Calculated properties

[r2SCAN] ErO(NO₃) in Aem2: unit cell volume (24 atoms) = 299.3 Å³, volume per atom = 12.47 Å³
[r2SCAN] Ga₂AsSb in P3m1: unit cell volume = 103.2 Å³, number of atoms in the cell = 4
[HSE06] YScGe₄ in P2/c: unit cell volume = 248.5 Å³, number of atoms in the cell = 12
[PBEsol] BeCd₃S₄ in P4̄3m: unit cell volume = 173.2 Å³, number of atoms in the cell = 8
[PBEsol] Cr8NiPd in Cmmm (remark: doubtful): unit cell volume = 230.2 Å³, number of atoms in the cell = 20, volume per atom = 11.51 Å³
[SCAN+rVV10] NaTlS₂ in P6̄m2: cell volume V = 106.6 Å³, number of formula units Z = 1
[SCAN] vacancy-ordered double perovskite Rb₂SnCl₆: unit cell volume = 1035 Å³, number of formula units Z = 4
[r2SCAN] CaPd₃Ge₂ in C2/m: cell volume V (Z = 6) = 638.6 Å³, volume per atom = 17.74 Å³
[r2SCAN] La3Y3O8(NO3)2 in P-1: unit cell volume = 675.8 Å³, number of formula units Z = 2
[vdW-DF3-opt1] C₂H₃As in Cmc2₁: cell volume = 312.0 Å³, number of formula units Z = 4
[r2SCAN+U] CuIn₂TiO₆ in Pmma: unit cell volume = 235.8 Å³, number of formula units Z = 2
[r2SCANh] CaCuP₂O₇ in P2₁/c: unit cell volume (Z = 4) = 515.7 Å³
[vdW-DF-C09] CaAl₂Si₂ in P3̄m1: unit cell volume = 104.1 Å³, number of formula units Z = 1
[HSE06+D3] C10H5F5Fe in P21/m: cell volume = 459.0 Å³, number of formula units Z = 2
[PBEsol] Ge3SnSe2Te2 in P4/mmm: conventional cell volume = 201.6 Å³, number of atoms in the cell = 8
[EAM (force field)] ZrPtAu7 in Imm2: volume of the conventional unit cell = 319.3 Å³, number of atoms in the cell = 18, volume per atom = 17.74 Å³
[PBEsol] BiPd in P2₁/c: cell volume = 338.3 Å³, number of formula units Z = 8, volume per atom = 21.14 Å³
[PBEsol] Zr₃Ti₆C₂N in C2/m: unit cell volume (Z = 2) = 364.3 Å³
[PBEsol] Ta₃Sn in Pm3̄n: cell volume (Z = 2) = 145.4 Å³, volume per atom = 18.18 Å³
[LDA] BaCu₂ in P6/mmm: volume of the conventional unit cell (Z = 1) = 67.40 Å³
[r2SCAN] Cs₂SnF₂Br₂Cl₂ in Fmmm: conventional cell volume = 1124 Å³, number of formula units Z = 4, volume per atom = 31.22 Å³
[r2SCAN] NaAlTe₂ in Pmc2₁: unit cell volume = 277.0 Å³, number of formula units Z = 2
[r2SCAN] Sr2MgPd3Ge4 in P-4m2: volume of the unit cell (Z = 1) = 204.4 Å³
[r2SCAN+D3(BJ)] C₁₄H₁₂F₄I₂N₂ in P2₁/c: unit cell volume (68 atoms) = 795.8 Å³